Calculated properties

Crystal	Space group	Method	Remark	Result
calcium zinc manganese fluoride CaZn2MnF8	I-4, #82	r²SCAN+U	-	calculated VBM–CBM gap 4.1 eV
iron palladium bromide FePdBr6	C2/m, #12	r²SCAN+U+rVV10	-	first-neighbor distance r(Pd–Br) 2.48 Å; first-neighbor distance r(Fe–Br) 2.52 Å
TbB12	Fm-3m	r²SCAN	-	atomic volume 8 Å3/atom
Au2CmBr5	I41/amd	r²SCAN+rVV10	the magnetic order is undecided	largest atomic magnetic moment 6.71 Bohr magnetons; μ0M 0.00 T; magnitude of the spin polarisation P at the Fermi energy 0.00 %; lowest energy among non-FM spin configurations, referenced to FM 0.0 meV per magnetic atom